Simulation summary

- amorphous Sc0.6Zr0.4O1.7/Si heterojunction: r2SCAN with hybrid band edges (remark: a learned potential made the glass; this method failed its lab check) conduction band offset (Sc0.6Zr0.4O1.7 minus Si) 1.324 eV, valence band offset (barrier for holes from Si into Sc0.6Zr0.4O1.7) 3.195 eV
- cubic Rh2HgSe4 in Fd-3m: r2SCAN+rVV10 D_calc 7.91 g/cm3, formation energy with respect to competing phases 15 meV per atom, cohesive energy per atom 3.77 eV atom⁻¹
- C34H32N4O8Zn2 in P-1: HSE06 calculated direct gap Eg^dir 4.23 eV, calculated band gap including spin-orbit coupling 4.21 eV
- Ruddlesden–Popper Sn2Sr3O7 in Cmc21: Boltzmann equation in r2SCAN off-diagonal share of the lattice thermal conductivity at 300 K from r2SCAN Boltzmann transport 23.70 %, highest-to-lowest directional ratio of lattice thermal conductivity κl at 300 K obtained by solving the BTE with r2SCAN force constants 1.37, lowest directional κL at 300 K (r2SCAN, phonon BTE) 2.04 W/(m K), ⟨Γ/ω⟩ (phonon BTE, r2SCAN, 300 K) 3.76 %, isotropic average of the lattice thermal conductivity tensor at 300 K (Boltzmann transport, r2SCAN meta-GGA) 2.41 W/(m K)
- monoclinic C2H6O6S2Zn in Cc: r2SCAN+rVV10 shear elastic modulus 9.9 GPa, Young's modulus 25.2 GPa, Poisson ratio (ν) 0.27, D_calc 2.47 g/cm3, bulk modulus (K) 18.1 GPa, universal anisotropy factor AU 0.90
- monoclinic AgOF2 in C2: r2SCAN+rVV10 shifted to the HSE06 gap 589 nm refractive index along an indicatrix axis inclined at 14° to a 1.61, refractive index at 589 nm for light polarized along b 1.81, 589 nm refractive index for polarization 10° off the c-axis 2.24
- tetragonal Sn3ZnAg12 in P4/mmm: r2SCAN electric field gradient Vzz at Zn 1.25 ×10²¹ V/m², EFG asymmetry parameter η at the Zn site 0.00, magnitude of the Zn quadrupole coupling constant 3.69 MHz, highest ν_NQR(Zn) 1.11 MHz
- BaSi3 in P63/mmc: r2SCAN reflection dip wavelength λ_dip 460 nm, dip reflectivity R_dip 46 %
- orthorhombic Al2CaSr5O8F2 in Fmm2, chromium-for-aluminum substitution, in the growth that favours it most: r2SCAN with HSE06 band edges formation energy in the -3 charge state with the Fermi level at the valence band maximum 17.10 eV
- orthorhombic IrNi2Sr in Pmmn: r2SCAN electronic density of states at the Fermi level N(EF) 0.60 per eV per atom
- cubic Al3GaSb4 in P-43m, missing antimony atom: r2SCAN+rVV10 with HSE06 band edges no-phonon line energy for hole trapping by the defect in charge state 0 0.58 eV, lattice reorganization energy λ (h⁺ capture, initial q = 0) 0.39 eV, average phonon energy ⟨ħω⟩ for hole trapping at a defect of charge 0 17 meV, lower bound to the Huang-Rhys S factor for hole capture at a centre in charge state 0 22.7, classical hole capture barrier from the configuration coordinate diagram (initial charge 0) 0.02 eV
- tetragonal Hg4TeSe2S in I-42m, electrons as charge carriers: HSE06 + SOC (S²σ/τ)_max at T = 300 K 0.67 ×10¹⁰ W/(m K² s), (S²σ/τ)_max at T = 600 K 2.0 ×10¹⁰ W/(m K² s), (S²σ/τ)_max at T = 900 K 3.9 ×10¹⁰ W/(m K² s)
- amorphous 30.5Al2O3·47.3HfO2·22.1Nb2O5: r2SCAN+rVV10 (remark: a learned potential made the glass) k_min(300 K) in the Cahill-Pohl model 1.0 W/(m K), high-T Cahill-Watson-Pohl minimum thermal conductivity 1.2 W/(m K), longitudinal acoustic velocity 5.44 km/s, transverse elastic wave velocity 2.88 km/s
- orthorhombic AgLa2Ca in Immm: r2SCAN imaginary dielectric function ε2 (interband only) at 0.5 eV 71, imaginary dielectric function ε2 (interband only) at 0.75 eV 57, imaginary dielectric function ε2 (interband only) at 1 eV 49, imaginary dielectric function ε2 (interband only) at 1.25 eV 35, imaginary dielectric function ε2 (interband only) at 1.5 eV 27, imaginary dielectric function ε2 (interband only) at 2 eV 17
- tetragonal U2BaLi2S7 in I4/mmm: r2SCAN in-plane (ab) electron effective mass 5.0 m_e, electron effective mass along c 27 m_e
- orthorhombic Ga2In3AsSb4 in Imm2: PBEsol compression modulus 48 GPa